Calculated properties

[r2SCAN+rVV10] TmTl(111) [Pm-3m] deposited on ThCu2P2(0001) [P-3m1]: minimum distance across the interface d_min = 2.63 Å, interface dipole potential = -1.20 eV
[r2SCAN+rVV10] I4/mmm Gd2BiO2(101) on Pnma BaSi2O5(100): minimum distance across the interface d_min = 2.44 Å, interface dipole potential = 1.50 eV
[r2SCAN+rVV10] Fm-3m TiN(100) on Fm-3m CdF2(110), fit 2: minimum distance across the interface d_min = 2.00 Å, interface dipole potential = -0.920 eV
[r2SCAN+rVV10] P63/mmc Re(10-10) on F-43m GaN(100): minimum distance across the interface d_min = 2.01 Å, interface dipole potential = -2.22 eV
[r2SCAN+rVV10] Fe2B(211) [I4/mcm] deposited on Si(110) [Fd-3m]: minimum distance across the interface d_min = 2.08 Å, interface dipole potential = -0.16 eV
[r2SCAN+rVV10] Fm-3m LaSb(100) on Pc Ag2ZnSiS4(010): minimum distance across the interface d_min = 2.63 Å, interface dipole potential = -0.70 eV
[r2SCAN+rVV10] Ti(10-10) [P6_3/mmc] deposited on SiO2(01-11) [P3_221]: minimum distance across the interface d_min = 2.03 Å
[r2SCAN+rVV10] C2/c Cu6Sn5(110) on P6/mmm YB2(10-11): minimum distance across the interface d_min = 1.97 Å
[r2SCAN+rVV10] CuAl2(211) [I4/mcm] deposited on AlSb(100) [F-43m], coincidence cell 2: minimum distance across the interface d_min = 2.39 Å, interface dipole potential = -0.192 eV
[r2SCAN+rVV10] Fm-3m Ca(110) on R-3m KErTe2(10-14): minimum distance across the interface d_min = 3.08 Å, interface dipole potential = -0.14 eV
[r2SCAN+rVV10] Ni(110) [Fm-3m] deposited on NbP(001) [I4_1md], coincidence cell 2: minimum distance across the interface d_min = 2.41 Å
[r2SCAN+rVV10] MnSb(10-11) [P6_3/mmc] deposited on Nd2O2Te(101) [I4/mmm]: minimum distance across the interface d_min = 2.00 Å, interface dipole potential = 1.95 eV
[r2SCAN+rVV10] ScSe(100) [Fm-3m] deposited on NdScO3(001) [Pnma]: minimum distance across the interface d_min = 1.96 Å, interface dipole potential = 0.39 eV
[r2SCAN+rVV10] GeO2(01-11) [P3_121] deposited on Ca4Bi2O(001) [I4/mmm], coincidence cell 2: minimum distance across the interface d_min = 2.22 Å
[r2SCAN+rVV10] Cmcm CaTi2O4(001) on R-3m RbErO2(0001): minimum distance across the interface d_min = 3.06 Å, interface dipole potential = 1.37 eV
[r2SCAN+rVV10] PtCoO2(0001) [R-3m] deposited on SrTe(100) [Fm-3m]: minimum distance across the interface d_min = 2.59 Å, interface dipole potential = 2.48 eV